Calculated properties

At the DFT-r2SCAN level, Bi2MoTi8 (C2/m, No. 12) shows an elastic stiffness C44 of 53.2 GPa, an elastic stiffness C55 of 35.9 GPa, an elastic stiffness C66 of 51.6 GPa, an elastic stiffness C15 of -7.1 GPa, an elastic stiffness C25 of 13.8 GPa and an elastic stiffness C35 of 2.3 GPa.

According to DFT-r2SCAN, BiAuPd4 (C2/m, No. 12) has an elastic stiffness C44 of 28.7 GPa, an elastic stiffness C55 of 20.9 GPa, an elastic stiffness C66 of 31.2 GPa, an elastic stiffness C15 of 12.1 GPa, an elastic stiffness C25 of -15.3 GPa and an elastic stiffness C35 of -5.9 GPa.

At the r2SCAN+U level, Mo2CoSb2O10 (C2/c, No. 15) shows an elastic stiffness C46 of 5.6 GPa.

According to r2SCAN+rVV10, GeNTe (C2/m) has an elastic stiffness C11 of 99.1 GPa, an elastic stiffness C12 of -6.9 GPa, an elastic stiffness C13 of -0.4 GPa, an elastic stiffness C22 of 98.7 GPa, an elastic stiffness C23 of -0.4 GPa and an elastic stiffness C33 of 15.7 GPa.

According to DFT-r2SCAN, Sr2CaPd2 (Immm) has an elastic stiffness C11 of 68.0 GPa, an elastic stiffness C12 of 36.5 GPa, an elastic stiffness C13 of 29.6 GPa, an elastic stiffness C22 of 63.5 GPa, an elastic stiffness C23 of 10.9 GPa and an elastic stiffness C33 of 39.8 GPa.

At the DFT-r2SCAN level, SrBiF7 (P21/m) shows an elastic stiffness C44 of 24.7 GPa, an elastic stiffness C55 of 37.4 GPa, an elastic stiffness C66 of 25.5 GPa, an elastic stiffness C15 of -5.5 GPa, an elastic stiffness C25 of -1.0 GPa and an elastic stiffness C35 of 9.0 GPa.

At the r2SCAN+rVV10 level, ZnN2H4Te (P21) (remark: elastically unstable) shows an elastic stiffness C11 of 60.8 GPa, an elastic stiffness C12 of 8.3 GPa, an elastic stiffness C13 of 18.0 GPa, an elastic stiffness C22 of 52.3 GPa, an elastic stiffness C23 of 7.4 GPa and an elastic stiffness C33 of 33.9 GPa.

According to r2SCAN+rVV10 and r2SCAN, AgCuGa2Te2Se2 (C2) has an elastic stiffness C46 of 0.3 GPa.

According to DFT-r2SCAN, Pt3Fe3V2 (Pmmm, No. 47) has an elastic stiffness C44 of 157 GPa, an elastic stiffness C55 of 131 GPa and an elastic stiffness C66 of 139 GPa.

According to r2SCAN+rVV10, Cr(O2)F4 (P-1) has an elastic stiffness C45 of -0.8 GPa, an elastic stiffness C46 of 0.7 GPa and an elastic stiffness C56 of -0.8 GPa.

According to DFT-r2SCAN, Ga7In5 (P1, No. 1) has an elastic stiffness C45 of -4.8 GPa, an elastic stiffness C46 of 1.5 GPa and an elastic stiffness C56 of 2.9 GPa.

According to DFT-r2SCAN, U3O10H2 (P-1, No. 2) has an elastic stiffness C45 of -6.0 GPa, an elastic stiffness C46 of 0.3 GPa and an elastic stiffness C56 of -20.5 GPa.